DFT results

When tetragonal SrCaCoMoO6 [I-4] is calculated with DFT-PBEsol, the atomic volume is 12 Å³ per atom.
When orthorhombic MgCdSSe [Pmm2] is calculated with PET-OMAD-S (machine-learned potential), the ΔEf is -1.0 eV atom⁻¹.
When rhombohedral TiSe2 [R-3m] is calculated with r2SCAN+rVV10 (remark: In frozen waves, with the same functional and other k-points, the mode nearest to the one at 123 cm⁻¹ lies at 134, so that frequency is doubtful), the rate of change of the top mode's frequency with pressure is 2.4 cm-1/GPa, the mode Grüneisen parameter of the highest-frequency phonon is 0.19, the min. Grüneisen γ (modes ≥ 50 cm-1) is 0.19 and the B0 is 24 GPa.
When orthorhombic SrGdCuTe2Se [Cmcm] is calculated with r2SCAN+rVV10, the average QTAIM atomic volume of Sr is 19.9 Å3, the average QTAIM atomic volume of Gd is 17.6 Å3, the average QTAIM atomic volume of Cu is 15.7 Å3, the average QTAIM atomic volume of Te is 40.4 Å3 and the average QTAIM atomic volume of Se is 30.9 Å3.
We ran HSE06+D3 on a sheet of ZrSn3Se8 [P2/m] (1 layer) and found that its cleaving energy is 0.2 J m⁻².
When ZrTiMo14 [Cmmm] is calculated with DFT-r2SCAN, the bulk resistivity times mean free path along the axis where the product is largest is 11.7 ×10⁻¹⁶ Ω m².
When triclinic YPtAg [P-1] is calculated with DFT-r2SCAN, the reflectivity (450 nm) is 41 %, the reflectivity (550 nm) is 40 %, the reflectivity (633 nm) is 46 % and the reflectivity (650 nm) is 48 %.
When tetragonal Sb [I4_1/amd] is calculated with r2SCAN+rVV10, the interband imaginary permittivity ε″ at 0.5 eV is 47, the interband imaginary permittivity ε″ at 0.75 eV is 53, the interband imaginary permittivity ε″ at 1 eV is 30, the interband imaginary permittivity ε″ at 1.25 eV is 21, the interband imaginary permittivity ε″ at 1.5 eV is 21 and the interband imaginary permittivity ε″ at 2 eV is 11.
When monoclinic RbMnSe2 [C2/c] is calculated with SevenNet-0 (machine-learned potential), the Debye temperature (elastic) is 116.7 K.
When HfTiTe3Se [P1] is calculated with r2SCAN+D3(BJ), the atomic volume is 28 Å³ per atom.
When hexagonal Cr12P7 [P-6] is calculated with r2SCAN+rVV10 (remark: the magnetic order is undecided), the maximum local magnetic moment is 2.87 Bohr magnetons, the μ0M is 0.09 T and the Fermi-level spin polarization magnitude is 6 %.
When MgZrTe3 [Fddd] is calculated with r2SCAN+rVV10, the atomic volume is 30 Å³ per atom.
We ran r2SCAN+rVV10 on trigonal Ta3SeBr4Cl3 [P3m1] and found that its ΔEf is -1.3 eV atom⁻¹.
We ran r2SCAN + SOC on orthorhombic CrFeIr2 [Pmmm] and found that its magneto-crystalline anisotropy energy density K_MCA is 10.5 MJ/m³ and its magnetic anisotropy energy (MAE) is 1.8 meV per magnetic atom.
We ran DFT-r2SCAN on monoclinic Ti14Sn2O3 [C2/m] and found that its calculated bandgap is 0.0 eV.
We ran DFT-r2SCAN on triclinic Rb4H4TeS3 [P1] (with the lattice vectors of K4H4TeS3) (remark: without LO-TO splitting) and found that its highest phonon wavenumber at q = 0 (without LO–TO splitting) is 4302 cm^-1.